Compound & Symmetry & Functional & Remark & Result \\
\hline
rhombohedral Pb₂MnWO₆ (lead manganese tungstate) & R-3, no. 148 & r2SCAN+U & - & unit cell volume (hexagonal axes, Z = 3) 397.8 Å³ \\
CsPbF$_3$ & #161 & r2SCAN & - & unit cell volume (hexagonal axes, Z = 6) 662.4 Å³; volume per atom 22.08 Å³ \\
KBe(BH$_4$)H$_2$ & #4 & PBE & - & unit cell volume 209.3 Å³; number of atoms in the cell 18 \\
K2PdBr4 & P4/mmm & PET-MAD-S 1.6 (machine-learned potential) & - & unit cell volume (Z = 1) 237.6 Å³ \\
MgCuCd2Se4 & I-42m & HISS & - & unit cell volume (16 atoms) 411.8 Å³ \\
Au$_4$InPbSb$_2$ & #69 & PET-OMat-S (machine-learned potential) & - & unit cell volume (32 atoms) 785.7 Å³; volume per atom 24.55 Å³ \\
BaPbTi2O6 & Pmm2 & MACE-MPA-0 (machine-learned potential) & doubtful: it relaxed to a cell whose proportions differ from the given one's by over 8% & unit cell volume 139.3 Å³; number of atoms in the cell 10; volume per atom 13.93 Å³ \\
hexagonal PtSn & - & r2SCAN & - & unit cell volume 81.12 Å³; number of atoms in the cell 4 \\
GeBiSbS4 & I-4m2 & SevenNet-0 (machine-learned potential) & - & unit cell volume (Z = 2) 346.7 Å³ \\
AlB2N3 & P3m1 & rev-vdW-DF2 & - & unit cell volume 105.1 Å³; number of formula units Z 2 \\
Mg$_3$Zn$_2$O$_5$ & #166 & rigid-ion Morse (force field) & - & unit cell volume (hexagonal axes) 280.0 Å³; number of formula units Z 3 \\
Pb$_3$HgSeTe$_3$ & #38 & PBEsol & - & unit cell volume 508.7 Å³; number of atoms in the cell 16 \\
CeFeSi & P4/nmm & SevenNet-l3i5 (machine-learned potential) & - & unit cell volume (6 atoms) 110.0 Å³ \\
C$_{16}$H$_{19}$NO$_2$S & #2 & r2SCAN+rVV10 & - & unit cell volume (78 atoms) 695.0 Å³; volume per atom 8.910 Å³ \\
TiGe & #194 & PET-OMat-S (machine-learned potential) & - & unit cell volume (Z = 2) 87.26 Å³ \\
ZnNi & R-3m & PBEsol & - & unit cell volume (hexagonal axes) 221.0 Å³; number of atoms in the cell 18 \\
rock-salt YSb & - & LAK & - & unit cell volume (Z = 4) 248.8 Å³ \\
In3Al3P3SbAs2 & P31m & PET-OMat-S (machine-learned potential) & - & unit cell volume (Z = 1) 310.6 Å³; volume per atom 25.89 Å³ \\
TiSiO$_4$ & #3 & PBEsol & - & unit cell volume (Z = 3) 295.0 Å³ \\
Ni$_2$VGa & #225 & r2SCAN & - & unit cell volume (Z = 4) 189.3 Å³ \\
K2CO3 & Pmmn & r2SCAN & - & unit cell volume 206.6 Å³; number of atoms in the cell 12 \\
Au5HBr4 & I4/mmm & LDA & - & unit cell volume (20 atoms) 476.6 Å³ \\
BaYB$_2$O$_6$ & #148 & HISS & - & unit cell volume (hexagonal axes, 30 atoms) 427.8 Å³; volume per atom 14.26 Å³ \\
BaMnZn$_2$GeAs & #63 & r2SCAN & - & unit cell volume (24 atoms) 518.6 Å³ \\
TiZrTaS$_6$ & #156 & rVV10 & - & unit cell volume 187.3 Å³; number of formula units Z 1; volume per atom 20.81 Å³ \\
ordered BaAu$_2$In$_{0.5}$Ga$_{1.5}$ & #115 & r2SCAN & - & unit cell volume 236.6 Å³; number of atoms in the cell 10 \\
Ca$_8$PtIn$_2$ & #12 & r2SCAN & - & unit cell volume (Z = 2) 694.1 Å³ \\
Hf4InAl & P-6m2 & r2SCAN+SOC & - & unit cell volume 123.7 Å³; number of formula units Z 1 \\
Ag$_2$CdSiS$_4$ & #31 & r2SCAN & - & unit cell volume 356.0 Å³; number of formula units Z 2 \\
Sc$_5$GaN$_6$ & #12 & SevenNet-0 (machine-learned potential) & - & unit cell volume 268.3 Å³; number of formula units Z 2 \\
Sn3S2Se4 & P3m1 & r2SCAN+D3(BJ) & - & unit cell volume (9 atoms) 226.4 Å³ \\
ThMgCo$_4$ & #186 & r2SCAN & - & unit cell volume (Z = 2) 183.0 Å³ \\